Computed values

cubic ordered Mg0.125Cd0.875Te (F-43m, cubic), self-localized hole by r2SCAN+rVV10 (remark: no self-trapped carrier was found) => energy gain upon self-trapping 0.00 eV
alpha-AgSbS2 (C2/c, monoclinic), small electron polaron by r2SCAN (remark: no self-trapped carrier was found) => energy gain upon self-trapping 0.00 eV
trigonal SrMgZnF6 (P-31c, trigonal), small electron polaron by r2SCAN => energy gain upon self-trapping 0.58 eV, trap level below the conduction band edge 3.11 eV, strain energy of the distorted lattice 2.53 eV, hopping barrier 0.58 eV
trigonal BaMg2Bi2 (P-3m1, trigonal), self-localized hole by r2SCAN+rVV10 (remark: no self-trapped carrier was found) => energy gain upon self-trapping 0.00 eV
rhombohedral Ga3O3(PO4) (R3m, rhombohedral), small electron polaron by r2SCAN (remark: no self-trapped carrier was found) => energy gain upon self-trapping 0.00 eV
monoclinic ordered CdSiAs0.5P1.5 (C2, monoclinic), small electron polaron by r2SCAN (remark: no self-trapped carrier was found) => energy gain upon self-trapping 0.00 eV
cubic WN2 (Fd-3m, cubic), self-localized hole by r2SCAN (remark: no self-trapped carrier was found) => energy gain upon self-trapping 0.00 eV
orthorhombic FeSe2, self-localized hole by r2SCAN (remark: no self-trapped carrier was found) => energy gain upon self-trapping 0.00 eV